DFT results

According to BEEF-vdW, NaLa (P-3m1) has a conventional cell volume (Z = 3) of 224.1 Å³.